Calculated properties

According to MACE-MPA-0 (machine-learned potential), Mn2GaS4 [Fd-3m] (remark: not the ground state) has a conventional cell volume (56 atoms) of 1083 Å³.
At the LDA level, tetragonal Pb5S2SeTe2 [I4mm] shows a conventional cell volume (20 atoms) of 580.9 Å³ and a volume per atom of 29.05 Å³.
At the r²SCAN level, orthorhombic Ag2SiO3 [P212121] shows a conventional cell volume of 962.6 Å³ and a number of formula units Z of 12.
According to r²SCAN, SrLaPt2 [P21/m] has a conventional cell volume of 207.5 Å³, a number of atoms in the cell of 8 and a volume per atom of 25.94 Å³.
According to PBE, cubic LiWO3 [Pm-3m] has a conventional cell volume of 59.27 Å³ and a number of atoms in the cell of 5.
According to r²SCAN, monoclinic Tl2Cu2US4 [C2/m] has a conventional cell volume of 410.4 Å³ and a number of formula units Z of 2.
According to r²SCAN, chalcopyrite GaAlP2 has a conventional cell volume of 325.9 Å³ and a number of formula units Z of 4.
According to r2SCAN+D3(BJ)-ATM, hexagonal ZrHf2B6 [P6/mmm] has a conventional cell volume (9 atoms) of 89.52 Å³.
According to r2SCAN+D4, AlGeTe [R-3m] has a conventional cell volume (hexagonal axes, 18 atoms) of 510.3 Å³ and a volume per atom of 28.35 Å³.
According to r2SCAN+SOC, tetragonal CaZn2Ga4 [I4/mmm] has a conventional cell volume (Z = 2) of 257.3 Å³.
At the r2SCAN+U level, hexagonal Ni2InGaO5 [P63/mmc] shows a conventional cell volume (Z = 2) of 194.6 Å³.
At the r²SCAN level, cubic Au3TlIn8 [Pm-3m] shows a conventional cell volume of 303.4 Å³, a number of atoms in the cell of 12 and a volume per atom of 25.28 Å³.
At the HSE06 level, BNbO4 [I-4] shows a conventional cell volume of 216.6 Å³ and a number of formula units Z of 2.
According to PBEsol, Ni6SbS2 [I4mm] has a conventional cell volume of 232.0 Å³ and a number of atoms in the cell of 18.
At the HSE06 level, rhombohedral SnB2TiSe6 [R-3] shows a conventional cell volume (hexagonal axes) of 705.0 Å³ and a number of formula units Z of 3.
At the PBEsol level, cubic ZrCo5 [F-43m] shows a conventional cell volume of 289.9 Å³ and a number of atoms in the cell of 24.
According to r2SCAN+SOC, Hf2Ti2CN3 [Cmmm] has a conventional cell volume of 174.0 Å³ and a number of formula units Z of 2.
According to PBEsol, WCu8 [I4/mmm] has a conventional cell volume of 215.2 Å³ and a number of formula units Z of 2.
According to r²SCAN, tetragonal CaSiB3 [I41/amd] has a conventional cell volume (40 atoms) of 516.0 Å³ and a volume per atom of 12.90 Å³.
According to r2SCAN+U, cubic Cs2MgVF6 [Fm-3m] has a conventional cell volume of 606.4 Å³, a number of atoms in the cell of 40 and a volume per atom of 15.16 Å³.
At the HSE06 level, orthorhombic Pb3SiGe4 [Pmm2] shows a conventional cell volume (8 atoms) of 230.3 Å³ and a volume per atom of 28.79 Å³.
According to HSE06, orthorhombic Cd4MgHgZn2Te8 [Imm2] has a conventional cell volume of 1071 Å³ and a number of formula units Z of 2.
According to r²SCAN, trigonal Tl4V2O7 [P-3m1] has a conventional cell volume (Z = 1) of 237.5 Å³.
At the vdW-DF3-opt1 level, tetragonal Ni2AgCu3 [P4/mmm] shows a conventional cell volume (Z = 1) of 71.67 Å³.